Computed values

When Sr₂Mg₃O₅ (space group Immm) is calculated with r2SCAN meta-GGA, the total spin moment is 0.00 μB per formula unit.

We ran r²SCAN+rVV10 on VWO4 (space group C2/m) and found that its total spin moment is 2.00 μB/formula unit.

We ran r2SCAN meta-GGA on Na₂BaMg(PO₄)₂ (space group P3̄) and found that its total magnetic moment is 0.00 μB/formula unit.

When CdFe₂(AsO₄)₂(OH)₂ (space group P2₁/c) is calculated with r²SCAN+U, the total magnetic moment is 0.00 μB/formula unit.

When MoRhNi (space group P6₃/mmc) is calculated with LDA+SOC, the magnetic moment is 0.00 μB/formula unit.

When Mn₃Al (space group Pm3̄m) is calculated with DFT-LDA (remark: other calculations of this phase find no net moment), the net magnetic moment is 4.12 μB per formula unit.

We ran r2SCAN meta-GGA on MoSb₂S (space group P1̄) and found that its total magnetic moment per formula unit is 0.00 Bohr magnetons.

We ran GGA-PBE on magnesium thioaluminate (MgAl₂S₄) (space group I4̄2m) and found that its total magnetic moment per formula unit is 0.00 Bohr magnetons.